{"formula": "tetragonal barium tungsten oxide", "xc": "rMS-RPBEl", "cell volume V [Å³]": 428.0, "number of atoms in the cell": 24}
{"formula": "YRh3P", "sg": "I4mm", "xc": "r²SCAN", "cell volume V (10 atoms) [Å³]": 163.3}
{"formula": "EuPtH6", "sg": "R-3m", "xc": "r²SCAN", "cell volume V (hexagonal axes) [Å³]": 239.0, "number of formula units Z": 3}
{"formula": "Ta2CS2", "sg": "C2/m", "xc": "HSE06+D3(BJ)", "cell volume V (Z = 2) [Å³]": 149.6}
{"formula": "MgHgO2", "sg": "Cm", "xc": "GGA-PBE", "cell volume V [Å³]": 120.0, "number of formula units Z": 2, "volume per atom [Å³]": 14.99}
{"formula": "indium(III) nitride", "sg": "P6_3/mmc", "xc": "GFN1-xTB (tight binding)", "cell volume V (Z = 2) [Å³]": 60.78}
{"formula": "Al2TiS4", "sg": "Pmmn", "xc": "r²SCAN+rVV10", "cell volume V [Å³]": 1006, "number of atoms in the cell": 56}
{"formula": "Al3PBiSb", "sg": "P3m1", "xc": "GGA-PBE", "cell volume V [Å³]": 166.5, "number of formula units Z": 1}
{"formula": "cubic calcium metagermanate perovskite", "xc": "GGA-PBEsol", "cell volume V (5 atoms) [Å³]": 52.24, "volume per atom [Å³]": 10.45}
{"formula": "Sn4SSe3", "sg": "P4/mmm", "xc": "revTPSS", "cell volume V (8 atoms) [Å³]": 208.7}
{"formula": "Mg14SnSb", "sg": "Amm2", "xc": "GGA-PBEsol", "cell volume V (Z = 2) [Å³]": 728.2}
{"formula": "TiMoRu2", "sg": "Cmcm", "xc": "HISS", "cell volume V [Å³]": 227.7, "number of atoms in the cell": 16}
{"formula": "ScIrBi", "sg": "F-43m", "xc": "GGA-PBEsol", "cell volume V (Z = 4) [Å³]": 262.6}
{"formula": "AlBSb2", "sg": "P-4m2", "xc": "GGA-PBE", "cell volume V (Z = 1) [Å³]": 95.90, "volume per atom [Å³]": 23.97}
{"formula": "WMoSi4", "sg": "C2/m", "xc": "PET-OMAD-S (machine-learned potential)", "cell volume V (12 atoms) [Å³]": 159.9}
{"formula": "caesium tetrabromozincate", "sg": "Pnma", "xc": "r²SCAN+rVV10", "cell volume V [Å³]": 1029, "number of formula units Z": 4}